Simulation summary

## orthorhombic perovskite CaCoO3 [Pnma]
r²SCAN+U results
unit-cell volume (20 atoms): 214.6 Å³

## antimony(III) selenide [Pnma]
PET-OMAD-S+D3(BJ) (machine-learned potential) results
unit-cell volume: 491.5 Å³
number of formula units Z: 4
volume per atom: 24.58 Å³

## Au-Ga compound Au8Ga [Immm]
r2SCAN results
unit-cell volume (18 atoms): 312.3 Å³
volume per atom: 17.35 Å³

## CsBiGeS4 [P21/c]
revPBE results
unit-cell volume (Z = 4): 955.6 Å³